According to DFT-r2SCAN, Ag1 Nb3 O8 [Cm, No. 8] has a splitting of the top two valence bands of 0.22 eV.

At the DFT-r2SCAN level, Ba2 O5 W1 [Pnma, No. 62] shows a splitting of the top two valence bands of 0.00 eV.

At the r2SCAN+rVV10 level, CH3NdO7S [P4_1, No. 76] shows a splitting of the top two valence bands of 0.06 eV.

At the r2SCAN+rVV10 level, Cs1 Hf1 K1 S3 [C2/c, No. 15] shows a splitting of the top two valence bands of 0.08 eV.

According to DFT-r2SCAN, O9 Si2 Sr3 Zr1 [P2_1/c, No. 14] has a splitting of the top two valence bands of 0.00 eV.

According to DFT-r2SCAN, O6 Pb1 Sb1 Ta1 [P-31c, No. 163] has a splitting of the top two valence bands of 1.17 eV.

According to DFT-r2SCAN, K1 O9 S2 V1 [P2_12_12_1, No. 19] has a splitting of the top two valence bands of 0.00 eV.

At the DFT-r2SCAN level, C1 Dy1 N2 O2 Tb1 [P3m1, No. 156] shows a splitting of the top two valence bands of 0.00 eV.

At the r2SCAN+rVV10 level, Al2 Cl8 Cs1 K1 [R-3, No. 148] shows a splitting of the top two valence bands of 0.00 eV.

At the DFT-r2SCAN level, Ir3 Mg1 Nb2 Sb3 [Cc, No. 9] shows a splitting of the top two valence bands of 0.09 eV.

According to r2SCAN+rVV10, KC2N2I [C2/m] has a splitting of the top two valence bands of 0.10 eV.

According to r2SCAN+rVV10, gamma-NaAsSe2 has a splitting of the top two valence bands of 0.04 eV.